Simulation summary

[GFN1-xTB (tight binding)] ordered Sn0.125Ge0.25Si0.625 [No. 25]: lowest zone-center optical phonon frequency (negative if imaginary) = 44.07 cm^-1
[r2SCAN] LiCaSi2 [No. 62], (100)-oriented surface, terminated by a half layer of Li over Ca: out-of-plane displacement of outer lithium atoms (positive away from the slab centre) = -0.15 Å
[r2SCAN+SOC] Ru2N [No. 166], external pressure of 8 GPa: volume per atom = 10.7 Å^3/atom
[r2SCAN] BaPd2SnSb [P4/nmm]: DOS at the Fermi level = 0.50 per eV per atom
[r2SCAN+rVV10] KEuZnTe3 [No. 63]: Fermi-level DOS projected onto Eu 5d orbitals (per eV per Eu atom) = 0.069, Fermi-level DOS projected onto Eu 4f orbitals (per eV per Eu atom) = 1.71, Fermi-level DOS projected onto Zn 3d orbitals (per eV per Zn atom) = 0.013, Fermi-level DOS projected onto Te 5s orbitals (per eV per Te atom) = 0.003, Fermi-level DOS projected onto Te 5p orbitals (per eV per Te atom) = 0.47
[r2SCAN] Nb5Si3 [I4/mcm]: ε″ (interband, 0.5 eV) = 69, ε″ (interband, 0.75 eV) = 48, ε″ (interband, 1 eV) = 39, ε″ (interband, 1.25 eV) = 31, ε″ (interband, 1.5 eV) = 25, ε″ (interband, 2 eV) = 20
[r2SCAN+U+rVV10] FeH2Cl2 [No. 66]: average Bader charge of Fe = 1.33 e, average Bader charge of H = 0.00 e, average Bader charge of Cl = -0.66 e
[rVV10] RhBr3 [No. 12], external pressure of 2 GPa (remark: without LO-TO splitting): highest optical phonon frequency at Γ = 243 cm^-1
[r2SCAN+SOC] BaSr3Bi2O [No. 107], conduction electrons (remark: The undoped crystal's own electrons and holes change the coefficient by 10 μV/K or more up to 10¹⁸ per cm³ at 900 K, and the second set's often at heavier doping and lower temperature too. Those values hang on the gap, and on giving electrons and holes the same relaxation time. r2SCAN usually makes a gap too narrow. HSE06 gives these bands a gap of 0.68 eV): highest power factor normalised by the relaxation time at room temperature = 2.5 ×10¹⁰ W/(m K² s), highest power factor normalised by the relaxation time at 600 K = 6.6 ×10¹⁰ W/(m K² s), highest power factor normalised by the relaxation time at 900 K = 12 ×10¹⁰ W/(m K² s)
[r2SCAN+U] RbLiUBr6 [No. 163]: calculated direct band gap = 1.80 eV, calculated E_gap with SO coupling = 1.43 eV
[r2SCAN+rVV10] TlGaSnSe3 [No. 63]: spectral reflectance R(λ) at 450 nm = 38 %, spectral reflectance R(λ) at 550 nm = 39 %, spectral reflectance R(λ) at 633 nm = 37 %, spectral reflectance R(λ) at 650 nm = 37 %
[HSE06] C12H12O4 [No. 12]: calculated electronic band gap = 6.03 eV